Within r2SCAN meta-GGA, N in place of Si at the interface of NiSi2(111) on Si(111), type A (1.95×10¹⁴ per cm²) (remark: another sort of site lies lower; an idealized interface; this method failed its lab check) is found to have an electron barrier height of 0.50 eV and a valence-band Schottky barrier of 0.28 eV.

Ti5Sn3Si (space group P63/mcm) was studied in r2SCAN meta-GGA, where its bulk modulus equals 121 GPa.

Within r2SCAN+U, tetragonal FeO6V2 (space group No. 102) is found to have a largest spin magnetic moment in an atom-centered sphere of 3.92 μB and an energy of the lowest competing magnetic order relative to the lowest altermagnetic order of -20 meV per magnetic atom.

Within optB86b-vdW, rhombohedral HLaO4SeY2 (space group No. 166) is found to have a calculated energy band gap of 2.2 eV.

Within r2SCAN+D4, tetragonal AuLa3 (space group No. 123) is found to have a calculated energy band gap of 0.0 eV.

Within r2SCAN meta-GGA, NbNi4 (space group Imma) is found to have an absorption cross section per unit volume of a small sphere in water from 400 to 700 nm of 8.4 μm²/μm³ and an absorption cross section per unit volume of a small sphere in water from 700 to 1350 nm of 2.5 μm²/μm³.

Within r2SCAN+rVV10 shifted to the HSE06 gap, monoclinic Br4O3Pa2 (space group No. 12) is found to have a nb(589 nm) of 2.28, a principal refractive index at 589 nm (20° from a) of 2.30 and a refractive index (589 nm, 38° from c) of 2.46.

Within DFT (PBEsol), BaMgZn2Al2 (space group P-3m1) is found to have a calculated energy band gap of 0.0 eV.